Calculated properties

We ran r2SCAN+rVV10 on the tin tantalum sulfide Sn2TaS2 (#194) and found that its size of the S NMR quadrupolar coupling C_Q is 2.87 MHz and its highest ν_NQR(S) is 1.44 MHz.

When Ca2CoNiO12Si4 (#5) is calculated with r2SCAN+U, the size of the Co NMR quadrupolar coupling C_Q is 102 MHz and the highest ν_NQR(Co) is 21.5 MHz.

We ran r²SCAN on the barium calcium silicide BaCa2Si6 (#71) and found that its size of the Ca NMR quadrupolar coupling C_Q is 0.761 MHz and its highest ν_NQR(Ca) is 0.160 MHz.

We ran r2SCAN+U on the lithium molybdenum fluoride LiMoF6 (#12) and found that its size of the Mo NMR quadrupolar coupling C_Q is 9.08 MHz and its highest ν_NQR(Mo) is 2.71 MHz.

When Ruddlesden–Popper LaLiO4Ti is calculated with r²SCAN, the size of the La NMR quadrupolar coupling C_Q is 68.3 MHz, the highest ν_NQR(La) is 14.6 MHz, the titanium electric field gradient (V_zz) is 3.06 ×10²¹ V/m², the Ti quadrupolar asymmetry parameter η_Q is 0.00, the size of the Ti NMR quadrupolar coupling C_Q is 18.3 MHz and the highest ν_NQR(Ti) is 3.91 MHz.

When the strontium cerium indium bromide SrCeInBr6 (#163) is calculated with r2SCAN+U, the size of the In NMR quadrupolar coupling C_Q is 11.2 MHz, the highest ν_NQR(In) is 1.86 MHz, the bromine electric field gradient (V_zz) is -8.07 ×10²¹ V/m², the Br quadrupolar asymmetry parameter η_Q is 0.63, the size of the Br NMR quadrupolar coupling C_Q is 60.2 MHz and the highest ν_NQR(Br) is 32.1 MHz.

We ran r²SCAN on the hafnium nickel boride HfNiB4 (#55) and found that its size of the Ni NMR quadrupolar coupling C_Q is 11.9 MHz and its highest ν_NQR(Ni) is 6.10 MHz.

We ran r²SCAN on LaSc2Co9 (R-3m) and found that its size of the Sc NMR quadrupolar coupling C_Q is 3.15 MHz and its highest ν_NQR(Sc) is 0.675 MHz.

We ran r2SCAN+U on MgMn5Cr(PO4)6 (P1) and found that its size of the Cr NMR quadrupolar coupling C_Q is 21.5 MHz and its highest ν_NQR(Cr) is 12.0 MHz.

We ran r2SCAN+U on the zinc vanadium molybdenum oxide ZnVMoO4 (#15) and found that its size of the V NMR quadrupolar coupling C_Q is 9.32 MHz, its highest ν_NQR(V) is 1.97 MHz, its molybdenum electric field gradient (V_zz) is 1.69 ×10²¹ V/m², its Mo quadrupolar asymmetry parameter η_Q is 0.45, its size of the Mo NMR quadrupolar coupling C_Q is 0.901 MHz and its highest ν_NQR(Mo) is 0.261 MHz.

When Sc3MnZn2 intermetallic (#123) is calculated with r²SCAN, the size of the Zn NMR quadrupolar coupling C_Q is 1.01 MHz and the highest ν_NQR(Zn) is 0.304 MHz.

When Cr2MoF8 (C2/m) is calculated with r2SCAN+U, the size of the Mo NMR quadrupolar coupling C_Q is 1.71 MHz and the highest ν_NQR(Mo) is 0.479 MHz.

We ran r2SCAN+rVV10 on the bismuth aluminum telluride BiAl2Te4 (#87) and found that its size of the Al NMR quadrupolar coupling C_Q is 1.31 MHz, its highest ν_NQR(Al) is 0.392 MHz, its tellurium electric field gradient (V_zz) is -12.7 ×10²¹ V/m² and its Te quadrupolar asymmetry parameter η_Q is 0.37.

When K2O9Si3Th (#176) is calculated with r²SCAN, the size of the Th NMR quadrupolar coupling C_Q is 457 MHz, the highest ν_NQR(Th) is 137 MHz, the silicon electric field gradient (V_zz) is 3.00 ×10²¹ V/m² and the Si quadrupolar asymmetry parameter η_Q is 0.91.

When NdOSbZn (#129) is calculated with r²SCAN, the size of the Sb NMR quadrupolar coupling C_Q is 54.3 MHz and the highest ν_NQR(Sb) is 16.3 MHz.

When Sr2MgAu3In4 intermetallic (#115) is calculated with r²SCAN, the size of the Mg NMR quadrupolar coupling C_Q is 4.01 MHz and the highest ν_NQR(Mg) is 1.20 MHz.

When Nb2Rh3Zn intermetallic (#123) is calculated with r²SCAN, the size of the Zn NMR quadrupolar coupling C_Q is 1.19 MHz and the highest ν_NQR(Zn) is 0.357 MHz.

We ran r²SCAN on CaScAu2Ga2 (P-3m1) and found that its size of the Sc NMR quadrupolar coupling C_Q is 5.72 MHz, its highest ν_NQR(Sc) is 1.23 MHz, its gallium electric field gradient (V_zz) is 13.1 ×10²¹ V/m², its Ga quadrupolar asymmetry parameter η_Q is 0.00, its size of the Ga NMR quadrupolar coupling C_Q is 54.0 MHz and its highest ν_NQR(Ga) is 27.0 MHz.

We ran r2SCAN+rVV10 on BaPdAl (P4/nmm) and found that its size of the Pd NMR quadrupolar coupling C_Q is 12.2 MHz, its highest ν_NQR(Pd) is 3.66 MHz, its aluminum electric field gradient (V_zz) is -1.14 ×10²¹ V/m², its Al quadrupolar asymmetry parameter η_Q is 0.00, its size of the Al NMR quadrupolar coupling C_Q is 4.03 MHz and its highest ν_NQR(Al) is 1.21 MHz.

We ran r²SCAN on HfMn6Sn6 intermetallic (#191) and found that its size of the Mn NMR quadrupolar coupling C_Q is 29.7 MHz and its highest ν_NQR(Mn) is 8.69 MHz.

When the manganese zirconium niobium oxide Mn2ZrNbO8 (#65) is calculated with r2SCAN+U, the size of the Zr NMR quadrupolar coupling C_Q is 22.3 MHz, the highest ν_NQR(Zr) is 6.08 MHz, the niobium electric field gradient (V_zz) is 7.34 ×10²¹ V/m², the Nb quadrupolar asymmetry parameter η_Q is 0.55, the size of the Nb NMR quadrupolar coupling C_Q is 56.8 MHz and the highest ν_NQR(Nb) is 9.23 MHz.

When the cesium mercury sulfide Cs2HgS2 (#55) is calculated with r2SCAN+rVV10, the size of the S NMR quadrupolar coupling C_Q is 26.6 MHz and the highest ν_NQR(S) is 13.3 MHz.

When RbSr2IO6 (P21/c) is calculated with r²SCAN, the size of the Sr NMR quadrupolar coupling C_Q is 48.1 MHz, the highest ν_NQR(Sr) is 7.52 MHz, the iodine electric field gradient (V_zz) is -1.40 ×10²¹ V/m², the I quadrupolar asymmetry parameter η_Q is 0.85, the size of the I NMR quadrupolar coupling C_Q is 23.4 MHz and the highest ν_NQR(I) is 6.33 MHz.

When the barium strontium oxide BaSr2O3 (#164) is calculated with r²SCAN, the size of the Sr NMR quadrupolar coupling C_Q is 13.6 MHz and the highest ν_NQR(Sr) is 2.26 MHz.